InAl4As4Sb in I-4m2 was studied in r2SCAN, where its average electron effective mass equals 0.14 m0. Within r2SCAN, YTiSbO₆ in P312, trigonal is found to have an average electron effective mass of 1.20 m0. Within r2SCAN+U, Zn₂Mn(AsO₄)₂ in P1̄, triclinic is found to have an average electron effective mass of 0.37 m0. LaAs₅ in P2₁/m, monoclinic was studied in r2SCAN, where its average electron effective mass equals 0.50 m0. Within mBJ, AgLiHgSiS₄ in I4̄, tetragonal is found to have an average electron effective mass of 0.34 m0. Within TASK, Ga₂IClBr₄ in P1, triclinic is found to have an average electron effective mass of 1.18 m0. strontium molybdenum trioxide (SrMoO₃) in Ibam, orthorhombic was studied in r2SCAN+U, where its average electron effective mass equals 1.40 m0. Sc₂OI₃ in C2/m, monoclinic was studied in r2SCAN+rVV10, where its average electron effective mass equals 1.70 m0.